First-principles data

crystal & symmetry & case & method & remark & result \\
\hline
Al2CS & P-4m2 & - & r2SCAN & - & refractive indices for light polarised (across c) 2.486; refractive indices for light polarised (along c) 2.537 \\
ZrNiGe & P63mc & (10-10) surface, 3.5 Å film & r2SCAN & - & work function 4.61 eV \\
FrMn5Se8 & C2/m & - & HSE06 & - & calculated gap of one spin 2.26 eV \\
Cr5Si3 & I4/mcm & - & r2SCAN & - & rms displacement at 298 K (Cr, c) 0.064 Å; rms displacement at 298 K (Cr, perpendicular to c) 0.059 Å; rms displacement at 298 K (Si, c) 0.068 Å; rms displacement at 298 K (Si, perpendicular to c) 0.061 Å \\
ScTiC2 & P63/mmc & - & r2SCAN & - & states at the Fermi level per eV per atom of its element (Sc 3d) 0.54; states at the Fermi level per eV per atom of its element (Ti 3d) 0.60; states at the Fermi level per eV per atom of its element (C 2p) 0.050 \\
MgCd5P2Cl6 & P-3m1 & - & r2SCAN+rVV10 & - & mean electron effective mass 0.30 m_e \\
Ta7Mo & Cmmm & (010) biaxial strain, ε = -0.8% & PBEsol & without LO-TO splitting & highest zone-center phonon frequency 203 cm-1 \\
CuZn(110) bonded to CaZrO3(001) & - & - & r2SCAN+rVV10 with HSE06 band edges & - & electron barrier 2.05 eV \\
tetragonal zircon BiVO4 & I41/amd & - & r2SCAN & - & electrons per atom (filled shells, O 2p) 4.9; band centre from the valence band top (filled shells, O 2p) -2.45 eV \\
Ga3AlO6 & P-1 & substitutional Mg on the Ga site (Mg_{Ga}), 2i site, fractional coordinates 0.08, 0.32, 0.19, growth regime where this defect forms most readily & r2SCAN with HSE06 band edges & further charges may be stable & formation energy with Fermi level at valence band top (charge 0) 1.78 eV; formation energy with Fermi level at valence band top (charge -1) 3.12 eV \\
CaGd2O4 & Pnma & - & r2SCAN & - & energy above hull 75 meV/atom; cohesive energy 6.57 eV/atom; density 7.02 g/cm³ \\
LaScGa2 & P4/mmm & - & r2SCAN & - & lowest optical phonon at the zone centre (negative if imaginary) 82.89 cm⁻¹ \\